Calculated properties

r2SCAN+U run on Ca6Co3ScO12 (C2) finished: E_hull = 17 meV per atom, density ρ = 4.35 g/cc
r2SCAN run on thorutite (Ti2ThO6) finished: Pugh's ductility index (B/G) = 2.33, speed of sound (longitudinal) = 6.47 km/s, shear sound velocity = 3.38 km/s, mean acoustic wave velocity = 3.78 km/s, Debye temperature (ΘD) = 480 K, minimum lattice thermal conductivity = 1.3 W m-1 K-1
r2SCAN run on hexagonal Al5GaBa5 (P-6m2) finished: average net Bader charge per Ba atom = 1.03 e, average net Bader charge per Ga atom = -1.82 e, average net Bader charge per Al atom = -0.66 e
r2SCAN run on orthorhombic KCdO3C3N3 (Pnma) finished: incompressibility = 28 GPa
r2SCAN run on amorphous Hf0.8Si0.15Al0.05O1.98 (remark: a learned potential made the glass) finished: DC dielectric constant = 15.504
r2SCAN+rVV10 run on pentavanadium trisilicide (110) deposited on gadolinium vanadate (100) (remark: this method failed a lab check: work of separation) finished: work of interfacial separation = 1.92 J m⁻²
r2SCAN with the gap of G0W0 from r2SCAN, with independent particles run on triclinic Bi3SbO7 (P-1), gap: G0W0 finished: largest principal static electronic refractive index n(0) = 2.25, single-oscillator energy E0 = 7.7 eV
r2SCAN run on rhombohedral NiSrSi2 (R-3m) finished: 4d-projected local density of states at the Fermi level per eV per strontium atom = 0.37, 3d-projected local density of states at the Fermi level per eV per nickel atom = 0.22, 3p-projected local density of states at the Fermi level per eV per silicon atom = 0.23
HSE06 run on orthorhombic MnOSe (Pnma) finished: computed electronic band gap of a single layer = 0.57 eV
r2SCAN+rVV10 run on monoclinic C11H16Cl3N3OV (P2_1) finished: E_hull = 194 meV per atom, E_coh = 4.59 eV per atom, density ρ = 1.64 g/cc
r2SCAN run on Rb2LiAgF6 (Fm-3m) finished: formation energy = -2.4 eV per atom
r2SCAN+rVV10 run on monoclinic SnZnAg2Te3S (Cm) (remark: may be too low, without LO-TO splitting) finished: phonon cutoff frequency = 301 cm⁻¹
r2SCAN run on CaGa2As2 (R-3m) finished: volume = 23 Å³ per atom
LDA run on cubic RuYCsH6 (F-43m) finished: computed bandgap energy = 1.7 eV
r2SCAN run on cubic InIrRhTi (F-43m) finished: average net Bader charge per Ti atom = 1.56 e, average net Bader charge per Rh atom = -0.79 e, average net Bader charge per Ir atom = -1.41 e, average net Bader charge per In atom = 0.64 e
r2SCAN+rVV10 run on CdInPuCl6 (P-31c) finished: magnitude of the spin contribution to the plutonium magnetic moment in the presence of SOC = 4.55 μB, net spin magnetisation including spin-orbit coupling = 4.86 μB per formula unit
r2SCAN run on orthorhombic CaH2F4 (Fddd) finished: modulus of rigidity (G) = 24.5 GPa, Young's modulus E = 64.9 GPa, Poisson's ratio ν = 0.32, density ρ = 2.66 g/cc, inverse volume compressibility = 56.5 GPa, elastic anisotropy (universal index) = 1.3 [lab value: CaH2F4 (phase not stated): density 2.613 g/cm³]
r2SCAN+U run on monoclinic PbCu4Se4O12Br2 (C2/c) finished: E_hull = 0.0 meV per atom, density ρ = 5.01 g/cc, formation energy with SOC = -0.896 eV per atom
r2SCAN + spin-orbit coupling run on tetragonal BiCa2Ba2PO (I4mm), holes (remark: The undoped crystal's own electrons and holes change the coefficient by 10 μV/K or more up to 10¹⁸ per cm³ at 300 K, up to 10¹⁹ at 600 K and up to 10¹⁹ at 900 K, and the second set's often at heavier doping and lower temperature too. Those values hang on the gap, and on giving electrons and holes the same relaxation time. r2SCAN usually makes a gap too narrow. HSE06 gives these bands a gap of 0.37 eV) finished: thermoelectric power (TEP) at 300 K with doping of 1e+18 per cubic centimetre = 350 uV/K, thermoelectric power (TEP) at 300 K with doping of 1e+19 per cubic centimetre = 187 uV/K, thermoelectric power (TEP) at 300 K with doping of 1e+20 per cubic centimetre = 59 uV/K
r2SCAN run on hexagonal Cd2Tm (P6/mmm) finished: unscreened Drude plasma energy = 5.80 eV, minimum unscreened plasma energy over polarizations = 5.12 eV, lowest plasmon energy = 7.64 eV, −ε1/ε2 at 633 nm = 0.65, solar absorptivity of the opaque material = 39 %, fraction of daylight transmitted by a 10-nm-thick film = 43 %
HSE06+D3(BJ) run on oxammite (C2H10N2O5), 2 GPa finished: computed bandgap energy = 5.1 eV
r2SCAN run on Ca2MgPd3Al4 (P-4m2) finished: electric field gradient Vzz at Ca = 1.70 ×10²¹ V/m², EFG asymmetry (Ca) = 0.30, Ca NQCC (absolute value) = 1.67 MHz, highest-frequency Ca NQR line = 0.356 MHz, electric field gradient Vzz at Mg = -0.17 ×10²¹ V/m², EFG asymmetry (Mg) = 0.00
r2SCAN run on La2Ru2Al2C (C2/m) finished: incompressibility = 77 GPa
r2SCAN run on orthorhombic Sn4AuK3 (Pmmn) finished: volume = 37 Å³ per atom
r2SCAN + spin-orbit coupling run on trigonal MgBa2H6 (P-3m1), conduction electrons finished: thermoelectric power (TEP) at 300 K with doping of 1e+18 per cubic centimetre = -477 uV/K, thermoelectric power (TEP) at 300 K with doping of 1e+19 per cubic centimetre = -284 uV/K, thermoelectric power (TEP) at 300 K with doping of 1e+20 per cubic centimetre = -124 uV/K, thermoelectric power (TEP) at 300 K with doping of 1e+21 per cubic centimetre = -56 uV/K
r2SCAN+rVV10 with HSE06 band edges run on platinum(001)/corundum-type alumina(0001) finished: n-type SBH = 5.88 eV
r2SCAN + spin-orbit coupling run on tetragonal ordered Mg0.25Hg0.5Cd0.25Te (I-42m) (remark: The undoped crystal's own electrons and holes change the coefficient by 10 μV/K or more up to 10¹⁸ per cm³ at 600 K and up to 10¹⁹ at 900 K, and the second set's often at heavier doping and lower temperature too. Those values, of which some even have their sign reversed, hang on the gap, and on giving electrons and holes the same relaxation time. r2SCAN usually makes a gap too narrow. HSE06 gives these bands a gap of 0.85 eV) finished: relaxation-time-normalized electrical conductivity of the undoped crystal parallel to the a axis at 300 K = 6e-05 ×10¹⁸ per Ω m s, relaxation-time-normalized electrical conductivity of the undoped crystal parallel to the a axis at 600 K = 0.023 ×10¹⁸ per Ω m s, relaxation-time-normalized electrical conductivity of the undoped crystal parallel to the a axis at 900 K = 0.21 ×10¹⁸ per Ω m s, intrinsic σ/τ along c at 300 K = 5.4e-05 ×10¹⁸ per Ω m s, intrinsic σ/τ along c at 600 K = 0.021 ×10¹⁸ per Ω m s, intrinsic σ/τ along c at 900 K = 0.19 ×10¹⁸ per Ω m s
r2SCAN+U run on monoclinic double perovskite NiSr2TeO6(20-1) surface, outermost layer half a plane of Ni, subsurface SrO2 finished: E_surf = 1.2 J m⁻²
r2SCAN run on cubic ordered Ta0.5Nb0.5 (Fd-3m) finished: DOS at EF with SOC = 1.35 per eV per atom, cohesive energy including spin-orbit coupling = 6.93 eV per atom
r2SCAN+D3(BJ) run on monoclinic C4F12O5Sb2 (C2/c), 4 GPa finished: computed bandgap energy = 4.8 eV
r2SCAN run on orthorhombic Zr5Ge2As2 (Cmce) finished: As NQCC (absolute value) = 30.4 MHz, highest-frequency As NQR line = 17.0 MHz
Boltzmann equation in r2SCAN+rVV10 run on monoclinic AsS2 (P2_1) finished: Wigner coherence term as a fraction of the total lattice thermal conductivity at 300 K (r2SCAN, Boltzmann transport) = 5.83 %, max/min LTC anisotropy at 300 K (DFT-r2SCAN + BTE) = 1.96, κ_lat along the lowest-conductivity axis (T = 300 K, BTE, r²SCAN) = 1.21 W m-1 K-1, average phonon linewidth-to-frequency ratio at 300 K from the Boltzmann transport equation with r2SCAN = 1.60 %, mean κ_lat at T = 300 K obtained by solving the phonon Boltzmann equation with r2SCAN force constants = 1.69 W m-1 K-1